Computed values

## Ca3Ta4N8 (No. 166)
r²SCAN, for the best-conducting or the mean polarisation results
energy of the first plasmon for the polarisation of highest conductivity or averaged over polarisations: 1.53 eV

## Ca3FeSb (Pm-3m)
r²SCAN, for the best-conducting or the mean polarisation results
remark: above a zero of ε1 at 0.88 eV that is too damped to count
energy of the first plasmon for the polarisation of highest conductivity or averaged over polarisations: 11.12 eV

## NaBi3 (No. 123)
r²SCAN, for the best-conducting or the mean polarisation results
energy of the first plasmon for the polarisation of highest conductivity or averaged over polarisations: 4.87 eV

## hexagonal dinickel silicide
r²SCAN, for the best-conducting or the mean polarisation results
remark: above a zero of ε1 at 2.80 eV that is too damped to count
energy of the first plasmon for the polarisation of highest conductivity or averaged over polarisations: 19.81 eV